Crystal & Space group & Case & Method & Result \\
\hline
CsSnSb & P6₃mc, No. 186 & - & r²SCAN+rVV10 & energy separation between the two highest valence bands 0.76 eV \\
MgCd2ZnO4 & Imma & electrons & HSE06 with spin–orbit coupling & Seebeck coefficient at 300 K and a carrier concentration of 1e+18 cm⁻³ -300 μV K⁻¹; Seebeck coefficient at 300 K and a carrier concentration of 1e+19 cm⁻³ -125 μV K⁻¹; Seebeck coefficient at 300 K and a carrier concentration of 1e+20 cm⁻³ -33 μV K⁻¹ \\
AlSb & F-43m & C on Sb's site & HSE06 & (1−/0) CTL above the VBM 0.06 eV; (1−/0) CTL below the CBM 1.71 eV \\
NaHgS & C2/m, No. 12 & on the lattice of NaHgSe & PBEsol & calculated direct gap E_g,dir 1.715 eV \\
CrTe₂ & P6₃mc, No. 186 & - & r²SCAN+rVV10 & site-resolved magnetic moment (Cr) 2.96 μB \\
La₂Fe₂₅P₁₂ & Pbam, No. 55 & - & r²SCAN & (ρλ)_max (worst transport axis) 96.5 ×10⁻¹⁶ Ω m²; spin polarisation of the current 32 % \\
K₂RuF₂Cl₄ & C2/m, No. 12 & neutral H interstitial defect, 36-atom cell & r²SCAN & total magnetic moment per cell 9 μB; highest spin magnetic moment among all atomic sites 1.340 μB \\
P6₃/mmc GaSe(0001)/Fm-3m BaTe(100) & - & - & r²SCAN+rVV10 & work of separation (WoS) 0.25 J m⁻²; shortest interfacial contact distance 3.65 Å; interface dipole potential 0.13 eV \\